We ran SevenNet-l3i5 (machine-learned potential) on Co₂Ni₂VSi₃ (space group Pm) and found that its volume of the conventional unit cell (8 atoms) is 93.09 Å³.
When Mg₂CoCuN₂ (space group Pmmm) is calculated with DFT-PBEsol, the unit-cell volume (Z = 1) is 72.17 Å³.
We ran DFT-r2SCAN on Y₃PdHg₂ (space group P3̄m1) and found that its cell volume V (6 atoms) is 144.1 Å³.
We ran DFT-PBE on GaTaCGe (space group P3m1) and found that its cell volume (Z = 2) is 140.0 Å³.
When In₄N₃Sb (space group Pm) is calculated with PET-OMat-S (machine-learned potential), the volume of the conventional unit cell (Z = 1) is 160.0 Å³.
We ran BEEF-vdW on BaMg2Ge2 (space group Fmmm) and found that its unit cell volume is 508.5 Å³ and its number of formula units Z is 4.
When KAlSi (space group P4/nmm) is calculated with DFT-PBE, the unit cell volume is 152.7 Å³, the number of atoms in the cell is 6 and the volume per atom is 25.45 Å³.
We ran GFN1-xTB (tight binding) on AlGa₃N₄ (space group Cm) and found that its cell volume is 410.1 Å³ and its number of formula units Z is 4.
We ran DFT-r2SCAN on CuGa₁₅Si₁₆O₄₈ (space group P31m) and found that its volume of the conventional unit cell is 910.4 Å³ and its number of formula units Z is 1.
When Ag₂InGaTe₄ (space group I4̄2m) is calculated with DFT-r2SCAN, the unit-cell volume is 517.3 Å³ and the number of formula units Z is 2.
When Al₂SiS (space group I4̄2d) is calculated with DFT-r2SCAN, the unit-cell volume (16 atoms) is 346.4 Å³.
We ran rev-vdW-DF2 on LuHAt₂ (space group P6₃/mmc) and found that its unit cell volume is 221.1 Å³ and its number of atoms in the cell is 8.
We ran r2SCAN+rVV10 on HfO2 (space group Pca21) and found that its unit cell volume is 132.5 Å³ and its number of formula units Z is 4.
When Al₅PAs₄ (space group I4̄m2) is calculated with PET-OMAD-S (machine-learned potential), the unit-cell volume is 447.5 Å³, the number of atoms in the cell is 20 and the volume per atom is 22.38 Å³.
When Pb₃Bi₂Te₆ (space group C2/m) is calculated with r2SCANh, the unit cell volume is 798.4 Å³ and the number of atoms in the cell is 22.
When AgInAu2 (space group Pmm2) is calculated with DFT-PBEsol, the unit-cell volume (4 atoms) is 73.10 Å³.
We ran DFT-r2SCAN on Ru₂IrO₅ (space group Pmn2₁) and found that its conventional cell volume (Z = 10) is 865.6 Å³ and its volume per atom is 10.82 Å³.
When MgPtP (space group P-6m2) is calculated with DFT-PBEsol, the unit cell volume (Z = 1) is 50.16 Å³.
We ran DFT-PBEsol on MnIrTe₄ (space group P3̄m1) and found that its unit cell volume is 144.9 Å³ and its number of formula units Z is 1.
When InBAs2 (space group P3m1) is calculated with DFT (LDA), the volume of the conventional unit cell (4 atoms) is 79.26 Å³ and the volume per atom is 19.82 Å³.
When CoGaAl (space group P4₂/mmc) is calculated with AM05, the volume of the unit cell (Z = 2) is 86.59 Å³.
We ran DFT-r2SCAN on In₂Ga₃N₅ (space group C2) and found that its unit cell volume (20 atoms) is 258.2 Å³.
We ran r2SCANh on Li₂BaAsP (space group Fmm2) and found that its unit cell volume is 417.8 Å³ and its number of atoms in the cell is 20.
When RbNiBr₃ (space group Pm3̄m) is calculated with r2SCAN+rVV10, the unit-cell volume is 132.5 Å³, the number of atoms in the cell is 5 and the volume per atom is 26.50 Å³.